Calculated properties

- a-HfO2-Ta2O5 (molar ratio 81.7:18.3): r2SCAN with HSE06's shift (remark: a learned potential made the glass) calculated Tauc gap 5.006 eV, refractive index at 633 nm 2.122
- a-Se49Si25Ge18Sb8: r2SCAN with HSE06's shift (remark: a learned potential made the glass; this method failed a lab check: Tauc gap, between like materials) calculated Tauc gap 1.304 eV
- amorphous Zr35Si33Ti32 oxide: r2SCAN with HSE06's shift (remark: a learned potential made the glass) calculated Tauc gap 4.329 eV, refractive index at 633 nm 2.007
- a-ZrO2-TiO2-Al2O3 (molar ratio 87.6:9.3:3.1): r2SCAN with HSE06's shift (remark: a learned potential made the glass) calculated Tauc gap 4.590 eV, refractive index at 633 nm 2.218
- a-Se47Si28Te19Ge6: r2SCAN with HSE06's shift (remark: a learned potential made the glass; this method failed a lab check: Tauc gap, between like materials) calculated Tauc gap 1.712 eV
- amorphous Si38Mg37Al25 oxide: r2SCAN with HSE06's shift (remark: a learned potential made the glass) calculated Tauc gap 5.82 eV, refractive index at 633 nm 1.592
- amorphous La41Hf40Al19 oxide: r2SCAN with HSE06's shift (remark: a learned potential made the glass) calculated Tauc gap 5.547 eV, refractive index at 633 nm 2.001
- amorphous ZrO2-doped SiO2 (18 mol% ZrO2): r2SCAN with HSE06's shift (remark: a learned potential made the glass) calculated Tauc gap 6.054 eV, refractive index at 633 nm 1.563
- amorphous Si64Al36 oxynitride with 14% N: r2SCAN with HSE06's shift (remark: a learned potential made the glass) calculated Tauc gap 6.12 eV, refractive index at 633 nm 1.603
- a-Zr0.38La0.34Hf0.28O1.18N0.44: r2SCAN with HSE06's shift (remark: a learned potential made the glass) calculated Tauc gap 3.42 eV, refractive index at 633 nm 2.315
- amorphous Zr93Nb7 oxide: r2SCAN with HSE06's shift (remark: a learned potential made the glass) calculated Tauc gap 4.600 eV, refractive index at 633 nm 2.221
- a-Nb2O5-La2O3-SiO2 (molar ratio 61.4:14:24.6): r2SCAN with HSE06's shift (remark: a learned potential made the glass) calculated Tauc gap 4.32 eV, refractive index at 633 nm 2.072
- amorphous La54Al46 oxynitride with 28% N: r2SCAN with HSE06's shift (remark: a learned potential made the glass) calculated Tauc gap 3.662 eV, refractive index at 633 nm 2.101
- amorphous La32Lu30Al20Hf18 oxide: r2SCAN with HSE06's shift (remark: a learned potential made the glass) calculated Tauc gap 5.419 eV, refractive index at 633 nm 1.982
- a-Sb38Se37As25: r2SCAN with HSE06's shift (remark: a learned potential made the glass; this method failed a lab check: Tauc gap, between like materials) calculated Tauc gap 0.861 eV
- a-SiO2-BaO (molar ratio 75:25): r2SCAN with HSE06's shift (remark: a learned potential made the glass) calculated Tauc gap 6.308 eV, refractive index at 633 nm 1.583
- a-Al2O3-SrO-HfO2-La2O3 (molar ratio 34.3:27.7:26.3:11.7): r2SCAN with HSE06's shift (remark: a learned potential made the glass) calculated Tauc gap 5.760 eV, refractive index at 633 nm 1.834
- a-Te68Sb23Sn9: r2SCAN with HSE06's shift (remark: a learned potential made the glass; this method failed a lab check: Tauc gap, between like materials) calculated Tauc gap 0.250 eV